DFT results

compound	symmetry	functional	remark	result
niobium indium antimonide Nb₁₂InSb₃	Pmmm	r2SCAN	-	cell volume (16 atoms) 296.0 Å³
intermetallic Cu₅Sn	R32	PBEsol	-	cell volume (hexagonal axes) 233.2 Å³; number of atoms in the cell 18
BaSrMo2O6	Fm-3m	r2SCAN	-	cell volume 520.4 Å³; number of formula units Z 4
Zn4S2SeTe	P-4m2	r2SCAN	-	cell volume 179.5 Å³; number of formula units Z 1; volume per atom 22.44 Å³
PbCdSeTe	R3m	LDA	-	cell volume (hexagonal axes, Z = 3) 318.4 Å³
molybdenum gallium carbide Mo₂GaC	P6̄m2	PBEsol	-	cell volume 51.21 Å³; number of formula units Z 1; volume per atom 12.80 Å³
orthorhombic lanthanum gallate	Pnma	PBE	-	cell volume (Z = 4) 245.3 Å³
GeO2	Pna21	r2SCAN+rVV10	-	cell volume 176.5 Å³; number of formula units Z 4; volume per atom 14.71 Å³
galena (lead sulfide)	Fm3̄m	PBE	-	cell volume 219.4 Å³; number of formula units Z 4
intermetallic HfTiZnGa	I4̄m2	LDA	-	cell volume (Z = 2) 125.6 Å³
intermetallic NiCu₃Ag₃Zn	Amm2	MACE-MPA-0 (machine-learned potential)	-	cell volume 230.8 Å³; number of formula units Z 2
niobium tungsten chromium nitride NbWCrN₃	P3m1	MACE-MPA-0 (machine-learned potential)	not the ground state	cell volume 59.32 Å³; number of formula units Z 1